Calculated properties

tetragonal Cs$_3$Ca$_2$F$_7$ in I4/mmm / DFT-r2SCAN / K$_0$: 43 GPa
trigonal Pr$_2$O$_3$ (0001) grown on cubic ZnS (111)B, lattice match 2 / r2SCAN+rVV10 / work of interfacial separation: 0.989 J/m² / shortest interfacial contact distance: 1.87 Å / dipole potential step across the interface: -0.0534 eV
hexagonal Yb$_3$Ni$_7$B$_2$ in P6$_3$/mmc / DFT-r2SCAN / 5d orbital population per Yb atom (occupied states): 2.2 / normalized first moment of the occupied Yb 5d projected density of states about E$_F$: -2.89 eV / 4f orbital population per Yb atom (occupied states): 13.6 / normalized first moment of the occupied Yb 4f projected density of states about E$_F$: -0.62 eV / 3d orbital population per Ni atom (occupied states): 8.8 / normalized first moment of the occupied Ni 3d projected density of states about E$_F$: -2.13 eV
monoclinic NiPtGeO$_5$ in P2$_1$/c / r2SCAN+U / magnetic moment per atom: 0.00 μ_B/atom
C6H8Ag5N3O11S2 in C2/m / r2SCAN + spin-orbit coupling / r2SCAN-calculated gap including spin-orbit effects: 2.37 eV
tetragonal SrSnP in P4/nmm / DFT-PBEsol / E$_{form}$: -0.78 eV/atom
Ta4AlGeC2 in P-6m2 / DFT-r2SCAN / interband contribution to ε$_2$ at 0.5 eV: 40 / interband contribution to ε$_2$ at 0.75 eV: 36 / interband contribution to ε$_2$ at 1 eV: 39 / interband contribution to ε$_2$ at 1.25 eV: 24 / interband contribution to ε$_2$ at 1.5 eV: 27 / interband contribution to ε$_2$ at 2 eV: 16
monoclinic CdHg$_2$Zn$_3$Te$_6$ in Cm, neutral point defect V$_{Zn}$ (site 2 of 3), 36 atoms per supercell, pure elements as reference / DFT (LDA) (remark: doubtful: it includes the strain energy of another functional's geometry) / ΔE$_f$: 2.23 eV
tetragonal CoMnRuO$_6$ in P4$_2$nm / r2SCAN+U / volume: 9.5 A^3/atom
trigonal Pb$_4$Zn$_2$Se$_5$Te in P-3m1 / MACE-MPA-0 (machine-learned potential) / minimum optical phonon frequency ω$_{min}$ at the Γ point (imaginary modes negative): -50.03 1/cm
orthorhombic La$_2$YGa$_4$ in Immm / DFT-r2SCAN / lanthanum site moment: 0.16 μB
tetragonal NpPd$_2$Si$_2$ in I4/mmm / AM05 (remark: not the ground state) / density of states N(E) averaged over approximately E$_F$ ± 0.2 eV: 2.086 states/eV per atom / electron spin polarization in an energy window around E$_F$: 66.65 % / largest on-site spin moment: 3.501 μB
cubic In$_4$P$_3$N in P-43m / DFT-PBEsol / Tr(κ$_L$)/3 at 300 K: 27.23 W/(m·K) / directionally averaged lattice thermal conductivity at 300 K without isotope scattering: 27.33 W/(m·K)
tetragonal Zr$_2$Ir$_9$Zn in P4/mmm / DFT-r2SCAN / calculated E$_{gap}$: 0.00 eV
rock-salt LaSe in Fm-3m / DFT-r2SCAN / ω$_p$,mid/ω$_p$,max (principal values): 1 / solar absorptance of a flat surface: 44 % / visible light transmission (VLT) at 200 nm film thickness: 0.00 % / −ε$_1$/ε$_2$ at 555 nm: 0.00 / reflectivity at 555 nm: 29 % / difference in reflectivity between polarization directions at a wavelength of 555 nm: 0 points
ScCd3 in P63/mmc / DFT-r2SCAN / ω$_p$ (E ∥ a): 4.4 eV / ω$_p$ (E ∥ c): 4.5 eV
MgScInI6 in P312 / r2SCAN+rVV10 / calculated E$_{gap}$: 1.66 eV
Zr2AuZn in P4/mmm / DFT-r2SCAN / unscreened Drude plasma energy: 5.12 eV / minimum Drude plasma frequency over polarization directions: 4.60 eV / energy of the lowest plasmon mode: 13.71 eV / −ε$_1$/ε$_2$ at 633 nm: 0.29 / solar absorptivity of the opaque material: 39 % / VLT (10 nm film): 32 %
monoclinic K$_2$NaIn$_3$I$_6$ in C2/m / r2SCAN+rVV10 / mean atoms-in-molecules (AIM) basin volume for K: 22.4 Å³ / mean atoms-in-molecules (AIM) basin volume for Na: 10.8 Å³ / mean atoms-in-molecules (AIM) basin volume for In: 33.1 Å³ / mean atoms-in-molecules (AIM) basin volume for I: 55.3 Å³
monoclinic AgCuF$_3$ in P2$_1$/c / DFT-r2SCAN / second-order elastic constant C$_{11}$: 98.8 GPa / second-order elastic constant C$_{12}$: 52.2 GPa / second-order elastic constant C$_{13}$: 65.2 GPa / second-order elastic constant C$_{22}$: 82.5 GPa / second-order elastic constant C$_{23}$: 62.8 GPa / second-order elastic constant C$_{33}$: 129 GPa
orthorhombic BaSrAuGe$_3$ in Fmmm / DFT-r2SCAN / NN Ge–Ge separation: 2.46 Å / minimum Au–Ge interatomic distance: 2.53 Å / minimum Sr–Ge interatomic distance: 3.44 Å / minimum Ba–Ge interatomic distance: 3.50 Å
CaS (100) on top of CsPbCl$_3$ (100) / r2SCAN+rVV10 with HSE06 band edges / band offset VBM(CaS) − VBM(CsPbCl$_3$): -0.730 eV / band offset CBM(CaS) − CBM(CsPbCl$_3$): 1.11 eV
triclinic C$_{26}$H$_6$F$_{10}$N$_2$ in P-1 / r2SCAN+rVV10 / K$_0$: 16 GPa
monoclinic Cs$_2$MgTiTe$_4$ in C2/c / r2SCAN+rVV10 / K$_0$: 18 GPa